We ran r2SCAN on the (0001) surface of NiAs-type TiSe (space group P63/mmc) (ending in half a plane of Se over Ti) and found that its moment within spheres of topmost atoms (Ti) is 0.82 μB.
We ran r²SCAN+rVV10 on RbAg2OsBr8 (space group P-1) and found that its field gradient Vzz (Rb) is -2.62 ×10²¹ V/m², its field gradient's asymmetry (Rb) is 0.30, its quadrupole coupling size (Rb) is 8.44 MHz, its highest NQR line (Rb) is 4.28 MHz, its field gradient Vzz (Ag) is -3.66 ×10²¹ V/m² and its field gradient's asymmetry (Ag) is 0.88.
When cubic CaIn7 (space group Fm-3m, No. 225) is calculated with r2SCAN, the nearest neighbours (Ca–In) is 3.33 Å and the nearest neighbours (In–In) is 3.33 Å.
When monoclinic Rb6Sn5I6F10 (space group C2/m, No. 12) is calculated with r²SCAN+rVV10, the bulk over shear modulus is 2.60, the longitudinal sound speed is 2.52 km/s, the transverse sound speed is 1.27 km/s, the mean sound speed is 1.43 km/s, the Debye temperature is 139 K and the minimum lattice thermal conductivity is 0.30 W/(m K).
We ran PBEsol on trigonal Mg2SiO4 (space group P-3m1, No. 164) ((0001) biaxial strain, ε∥ = +1.5%, ε⊥ = 0) and found that its energy relative to the unstrained cell is 3.215 meV/atom and its mean in-plane stress, positive in tension is 3.598 GPa.
We ran r2SCAN on orthorhombic ScHfAu6 (space group Pmm2, No. 25) and found that its states at Fermi level with spin-orbit coupling is 0.34 per eV per atom.
When Pd7Pt3 (space group C2/m) is calculated with r2SCAN, the resistivity times mean free path along worst axis is 6.96 ×10⁻¹⁶ Ω m² and the spin polarisation of current is 3 %.
We ran r²SCAN+rVV10 on the (100) triclinic CuP10 surface (space group P-1, No. 2) (4 P termination above 3 P) and found that its surface energy is 0.36 J/m2.
When Al2Ge2O7 (space group C2/c) is calculated with r2SCAN, the mean linear thermal expansion (200 K) is 1.3 ppm/K, the mean linear thermal expansion (300 K) is 2.6 ppm/K, the mean linear thermal expansion (400 K) is 3.4 ppm/K, the mean linear thermal expansion (500 K) is 3.9 ppm/K, the mean linear thermal expansion (700 K) is 4.4 ppm/K and the mean linear thermal expansion (1000 K) is 4.8 ppm/K.
We ran r2SCAN on SrYSi2 (space group Amm2) and found that its plasma frequency is 2.28 eV, its rms Fermi velocity is 3.31 ×10⁵ m/s, its resistivity times mean free path is 35.6 ×10⁻¹⁶ Ω m², its lowest plasma frequency is 1.04 eV, its highest plasma frequency is 3.64 eV and its resistivity times mean free path along best axis is 14.9 ×10⁻¹⁶ Ω m².
We ran r²SCAN with HSE06 band edges on a chlorine-for-oxygen substitution in orthorhombic ordered Mg0.25Zn0.75O (space group Pmn2_1, No. 31) (2a site at (0, 0.17, 0.62)) and found that its transition level above valence band (+1/0) is 3.15 eV and its transition level below conduction band (+1/0) is 0.06 eV.
We ran r²SCAN+U shifted to the HSE06 gap on tetragonal Ag2VF6 (space group P4_2/mnm, No. 136) and found that its refractive index at long wavelengths is 1.70, its electronic permittivity is 2.90, its refractive index at 589 nm is 1.76, its birefringence at long wavelengths is 0.041, its birefringence at 589 nm is 0.060 and its Abbe number is 14.